Computed values

1. Nd6 O12 Tc1 in R-3: r2SCAN Tc local moment (4f moments not included) 0.57 μ_B
2. Nd1 O6 Pt1 Ra2 in Fm-3m: r2SCAN Pt local moment (4f moments not included) 0.34 μ_B, O local moment (4f moments not included) 0.09 μ_B